Computed values

Within r²SCAN+U, tetragonal Sr8Cr3RuO16 (No. 97) is found to have a ruthenium electric field gradient (Vzz) of 3.21 ×10²¹ V/m², a ruthenium electric field gradient (EFG) asymmetry parameter of 0.00, a magnitude of CQ(Ru) of 35.7 MHz and a highest nuclear quadrupole resonance frequency of ruthenium of 10.7 MHz.

Within r²SCAN+rVV10, AgNb2Se4 (P3m1) is found to have a silver electric field gradient (Vzz) of -9.81 ×10²¹ V/m² and a silver electric field gradient (EFG) asymmetry parameter of 0.00.

monoclinic Hf4SiTe5 (No. 12) was studied in r²SCAN+rVV10, where its silicon electric field gradient (Vzz) equals -0.73 ×10²¹ V/m² and its silicon electric field gradient (EFG) asymmetry parameter equals 0.10.

Within r2SCAN, monoclinic Sr2PdCu (No. 11) is found to have a palladium electric field gradient (Vzz) of 5.24 ×10²¹ V/m², a palladium electric field gradient (EFG) asymmetry parameter of 0.41, a magnitude of CQ(Pd) of 83.6 MHz, a highest nuclear quadrupole resonance frequency of palladium of 24.3 MHz, a copper electric field gradient (Vzz) of 4.17 ×10²¹ V/m² and a copper electric field gradient (EFG) asymmetry parameter of 0.77.

monoclinic Rb2MnSeS2 (No. 12) was studied in r²SCAN+rVV10, where its manganese electric field gradient (Vzz) equals -2.78 ×10²¹ V/m², its manganese electric field gradient (EFG) asymmetry parameter equals 0.05, its magnitude of CQ(Mn) equals 22.1 MHz, its highest nuclear quadrupole resonance frequency of manganese equals 6.64 MHz, its selenium electric field gradient (Vzz) equals 19.7 ×10²¹ V/m² and its selenium electric field gradient (EFG) asymmetry parameter equals 0.79.

tetragonal La2TcO5 (No. 87) was studied in r2SCAN, where its lanthanum electric field gradient (Vzz) equals -4.94 ×10²¹ V/m², its lanthanum electric field gradient (EFG) asymmetry parameter equals 0.69, its magnitude of CQ(La) equals 24.6 MHz, its highest nuclear quadrupole resonance frequency of lanthanum equals 5.00 MHz, its technetium electric field gradient (Vzz) equals 19.2 ×10²¹ V/m² and its technetium electric field gradient (EFG) asymmetry parameter equals 0.00.

CaPbMnSe3 (Cmcm) was studied in r²SCAN+rVV10, where its manganese electric field gradient (Vzz) equals -1.41 ×10²¹ V/m², its manganese electric field gradient (EFG) asymmetry parameter equals 0.89, its magnitude of CQ(Mn) equals 11.2 MHz and its highest nuclear quadrupole resonance frequency of manganese equals 3.02 MHz.

monoclinic Tl2Cu2MnTe4 (No. 12) was studied in r²SCAN+rVV10, where its thallium electric field gradient (Vzz) equals -4.05 ×10²¹ V/m², its thallium electric field gradient (EFG) asymmetry parameter equals 0.90, its copper electric field gradient (Vzz) equals 1.32 ×10²¹ V/m², its copper electric field gradient (EFG) asymmetry parameter equals 0.86, its magnitude of CQ(Cu) equals 7.04 MHz and its highest nuclear quadrupole resonance frequency of copper equals 3.93 MHz.

Within r2SCAN, Zr2Cr4Co3C3 (C2/c) is found to have a zirconium electric field gradient (Vzz) of 5.04 ×10²¹ V/m², a zirconium electric field gradient (EFG) asymmetry parameter of 0.31, a magnitude of CQ(Zr) of 21.4 MHz and a highest nuclear quadrupole resonance frequency of zirconium of 6.31 MHz.

Ba3Sr3InGa2 (P-62m) was studied in r2SCAN, where its barium electric field gradient (Vzz) equals 6.09 ×10²¹ V/m², its barium electric field gradient (EFG) asymmetry parameter equals 0.09, its magnitude of CQ(Ba) equals 34.8 MHz, its highest nuclear quadrupole resonance frequency of barium equals 17.4 MHz, its strontium electric field gradient (Vzz) equals 2.16 ×10²¹ V/m² and its strontium electric field gradient (EFG) asymmetry parameter equals 0.57.

trigonal NaLiMgSe2 (No. 156) was studied in r2SCAN, where its sodium electric field gradient (Vzz) equals 0.027 ×10²¹ V/m², its sodium electric field gradient (EFG) asymmetry parameter equals 0.00, its magnitude of CQ(Na) equals 0.069 MHz, its highest nuclear quadrupole resonance frequency of sodium equals 0.035 MHz, its lithium electric field gradient (Vzz) equals 0.142 ×10²¹ V/m² and its lithium electric field gradient (EFG) asymmetry parameter equals 0.00.

Within r2SCAN, orthorhombic ordered Cu2Sn0.5Ge0.5 (No. 63) is found to have a tin electric field gradient (Vzz) of -14.8 ×10²¹ V/m², a tin electric field gradient (EFG) asymmetry parameter of 0.12, a germanium electric field gradient (Vzz) of 4.06 ×10²¹ V/m², a germanium electric field gradient (EFG) asymmetry parameter of 0.34, a magnitude of CQ(Ge) of 19.3 MHz and a highest nuclear quadrupole resonance frequency of germanium of 3.18 MHz.